{"formula": "silver trifluoride(100) slab", "sg": "No. 62", "case": "8.6 Å slab", "xc": "PBEsol", "E_vac − E_F [eV]": 8.57}
{"formula": "BF9Sn3", "sg": "No. 14", "xc": "r2SCAN+rVV10", "n(F 2p) per atom summed over filled states": 5.6, "occupied F 2p band center relative to the valence band maximum [eV]": -4.21}
{"formula": "KMgP", "sg": "P4/nmm", "xc": "r2SCAN", "formation energy relative to the convex hull [meV/atom]": 0.0, "cohesive energy (E_coh) [eV/atom]": 2.79, "ρ_calc [g/cm3]": 2.09}
{"formula": "Cu2MgPt", "sg": "No. 123", "xc": "r2SCAN", "11 component of the elastic stiffness tensor in Voigt notation [GPa]": 206, "12 component of the elastic stiffness tensor in Voigt notation [GPa]": 112, "13 component of the elastic stiffness tensor in Voigt notation [GPa]": 120, "33 component of the elastic stiffness tensor in Voigt notation [GPa]": 207, "44 component of the elastic stiffness tensor in Voigt notation [GPa]": 98.1, "66 component of the elastic stiffness tensor in Voigt notation [GPa]": 81.2}
{"formula": "GaLa2NiO6", "sg": "No. 12", "xc": "HSE06", "largest magnitude of the magnetisation integrated over one Ni-centred atomic sphere [μB]": 0.93}
{"formula": "Ba2MgNZn", "sg": "No. 123", "xc": "r2SCAN", "mean atomic volume [Å³/atom]": 27.6}
{"formula": "Li4O16Sb2Ti3V3", "sg": "No. 1", "xc": "r2SCAN+U", "formation energy from the elements [eV/atom]": -2.52}
{"formula": "Al4Co2O9(01-13) slab", "sg": "No. 165", "case": "NM calculation", "xc": "r2SCAN", "γ_surf [J m-2]": 2.21}
{"formula": "Bi2LiPt", "sg": "No. 164", "xc": "r2SCAN", "450 nm reflectance [%]": 60, "550 nm reflectance [%]": 66, "633 nm reflectance [%]": 65, "650 nm reflectance [%]": 64}
{"formula": "Al3Hf2Ni", "sg": "No. 166", "xc": "r2SCAN", "mean atomic volume [Å³/atom]": 16.1}
{"formula": "Ge2La6Ni", "sg": "No. 189", "xc": "r2SCAN", "bulk modulus [GPa]": 52}
{"formula": "Ag2CuF5", "sg": "No. 55", "xc": "r2SCAN", "ρ_calc [g/cm3]": 6.34}
{"formula": "non-crystalline Al–Sr–Si–O (26.6 at.% Al, 11.2 at.% Sr, 3.7 at.% Si and 58.5 at.% O)", "xc": "r2SCAN+rVV10", "remark": "a learned potential made the glass; this method failed its lab check; its conductivities tend to be low", "vibrational thermal conductivity at 600 K in the Allen–Feldman model [W m-1 K-1]": 1.03}
{"formula": "ordered Hf0.75Ti0.25RhP", "sg": "No. 215", "xc": "PBEsol", "elastic tensor component C44 [GPa]": 78.31, "ν (Hill average)": 0.350, "aggregate compressional wave velocity V_P [km s⁻¹]": 5.318, "polycrystalline transverse sound velocity [km s⁻¹]": 2.557, "Debye temperature Θ_D from the average sound velocity [K]": 335.1}
{"formula": "Ag2EuSb2Sr", "sg": "No. 164", "xc": "r2SCAN+rVV10", "average Sr Bader charge [e]": 1.43, "average Eu Bader charge [e]": 1.35, "average Ag Bader charge [e]": -0.38, "average Sb Bader charge [e]": -1.01}
{"formula": "Ca2Nb2NiO8", "sg": "No. 15", "xc": "r2SCAN+U", "formation energy relative to the convex hull [meV/atom]": 114, "ρ_calc [g/cm3]": 4.80}
{"formula": "IrLaSn2", "sg": "No. 71", "case": "iridium-193 Mössbauer spectra", "xc": "r2SCAN", "Ir IS vs. Ir metal [mm/s]": -0.34}
{"formula": "Ba3O9OsY2", "sg": "No. 164", "xc": "r2SCAN", "ρ × λ (worst axis) [×10⁻¹⁶ Ω m²]": 153, "spin polarisation of the current [%]": 100}
{"formula": "AsSe2", "sg": "C2/m", "case": "sheet, 2 layers", "xc": "r2SCAN+D3(BJ)", "cleavage energy E_cl [J m-2]": 0.36}
{"formula": "diopside (calcium magnesium metasilicate)", "case": "Si antisite on the Mg site (Si_{Mg})", "xc": "r2SCAN with HSE06 band edges", "remark": "further charges may be stable", "(+2/0) level relative to the valence band maximum [eV]": 5.27, "(+2/0) level's depth below the conduction band minimum [eV]": 1.74}
{"formula": "Mn5Si3O12", "sg": "I41/a", "xc": "r2SCAN+U", "formation energy relative to the convex hull [meV/atom]": 40, "ρ_calc [g/cm3]": 4.41}
{"formula": "Tb2Te3", "sg": "Fddd", "xc": "HSE06", "formation energy from the elements [eV/atom]": -1.68}
{"formula": "ordered Mg0.5Cd0.5Te", "sg": "No. 115", "case": "vacant Cd site (Va_{Cd})", "xc": "r2SCAN+rVV10 with HSE06 band edges", "remark": "further charges may be stable", "free-to-bound emission linewidth at 300 K (electron capture in charge state -1) [eV]": 0.36}
{"formula": "ordered Hf0.75Zr0.25O2", "sg": "No. 1", "xc": "r2SCAN", "24 component of the elastic stiffness tensor in Voigt notation [GPa]": 1.5, "25 component of the elastic stiffness tensor in Voigt notation [GPa]": 0.3, "26 component of the elastic stiffness tensor in Voigt notation [GPa]": 2.7, "34 component of the elastic stiffness tensor in Voigt notation [GPa]": -0.8, "35 component of the elastic stiffness tensor in Voigt notation [GPa]": 0.1, "36 component of the elastic stiffness tensor in Voigt notation [GPa]": 0.1}